{"compound": "Ba2SnTiSe6", "space_group": "Pmm2", "method": "PBE", "unit cell volume [Å³]": 312.1, "number of formula units Z": 1}
{"compound": "orthorhombic ferric arsenate (FeAsO4)", "space_group": "#74", "method": "r²SCAN+U", "unit cell volume [Å³]": 960.5, "number of atoms in the cell": 72}
{"compound": "monoclinic ZnCdMg2Se2S2", "space_group": "#5", "method": "r2SCAN", "unit cell volume [Å³]": 386.2, "number of atoms in the cell": 16, "volume per atom [Å³]": 24.14}
{"compound": "tetragonal PdNb6W", "space_group": "#139", "method": "PBEsol", "unit cell volume [Å³]": 270.9, "number of atoms in the cell": 16, "volume per atom [Å³]": 16.93}
{"compound": "orthorhombic Sn6Pt2SrBa", "space_group": "#38", "method": "PET-OMAD-S (machine-learned potential)", "unit cell volume (20 atoms) [Å³]": 521.0, "volume per atom [Å³]": 26.05}
{"compound": "monoclinic SnCdCu2SSe3", "space_group": "#8", "method": "PBEsol", "unit cell volume (Z = 2) [Å³]": 370.0}
{"compound": "tetragonal Pb2Cs2Cl3Br3", "space_group": "#115", "method": "PBEsol", "unit cell volume [Å³]": 381.1, "number of formula units Z": 1, "volume per atom [Å³]": 38.11}
{"compound": "rhombohedral bismuth oxyfluoride (BiOF)", "space_group": "#166", "method": "LDA", "unit cell volume (hexagonal axes) [Å³]": 270.1, "number of atoms in the cell": 18, "volume per atom [Å³]": 15.01}